## Sr2InGa4Al3 (P-4m2)
r2SCAN results
In 5s electron count per atom (filled states): 1.0
centroid of the occupied In 5s PDOS (EF = 0): -6.27 eV
In 5p electron count per atom (filled states): 2.1
centroid of the occupied In 5p PDOS (EF = 0): -3.89 eV
Ga 4s electron count per atom (filled states): 1.1
centroid of the occupied Ga 4s PDOS (EF = 0): -6.71 eV

## triclinic CH5PO3N2 (P-1)
r2SCAN+rVV10 results
dNN(H–O): 1.00 angstrom
dNN(H–N): 1.01 angstrom
dNN(C–N): 1.31 angstrom
dNN(P–O): 1.49 angstrom

## monoclinic NbHf2S5Te (Cm), ε_[100] = -1.5%, uniaxial
r2SCAN+D3(BJ) results
average volume per atom: 22.5 A^3/atom

## Cu2BiScSe4 (Amm2)
HSE06 results
calculated direct band gap: 1.341 eV
median of the energy distribution of optical transitions: 3.835 eV

## tetragonal BaK2S2 (I4/mmm)
PBEsol results
remark: doubtful: the cell is unstable against strain in DFT
single-crystal elastic constant C11: 58.38 GPa
single-crystal elastic constant C12: 11.96 GPa
single-crystal elastic constant C13: 11.41 GPa
single-crystal elastic constant C33: 81.61 GPa
single-crystal elastic constant C44: -15.44 GPa

## tetragonal Ni2YLa2B2N3 (I4/mmm)
r2SCAN results
Ni 3d electron count per atom (filled states): 8.7
centroid of the occupied Ni 3d PDOS (EF = 0): -2.49 eV
B 2p electron count per atom (filled states): 2.2
centroid of the occupied B 2p PDOS (EF = 0): -4.39 eV
N 2p electron count per atom (filled states): 4.0
centroid of the occupied N 2p PDOS (EF = 0): -3.71 eV

## orthorhombic Ta2S (Pbcm), (001)-oriented surface
r2SCAN results
surface energy σ: 0.70 J/m^2

## Pt(100) [Fm-3m]/BeO(10-10) [P63mc] interface, fit 4
r2SCAN+rVV10 results
remark: this method failed a lab check: work of separation
separation work: 1.40 J/m^2

## tetragonal Al4Au3Ba2Ge (P-4m2)
r2SCAN results
dNN(Au–Al): 2.65 angstrom
dNN(Al–Ge): 2.68 angstrom
dNN(Ba–Al): 3.49 angstrom

## monoclinic dibarium trisilicate (P21/c), electron self-trapping
r2SCAN results
remark: no self-trapped carrier was found
stabilisation energy of the self-trapped state: 0.00 eV

## trigonal MoV8Hf3 (P3m1)
r2SCAN results
Vzz(Mo): -0.39 ×10²¹ V/m²
ηQ(Mo): 0.00
Mo quadrupolar coupling constant CQ (absolute value): 0.205 MHz
highest NQR transition frequency for Mo: 0.061 MHz

## rhombohedral Sb2TeSe2 (R3m), nitrogen-on-selenium substitution, 3a (0, 0, 0.83)
r2SCAN+rVV10 with HSE06 band edges results
(0/1-) acceptor level above the valence band: 0.00 eV
(0/1-) acceptor level below the conduction band: 0.64 eV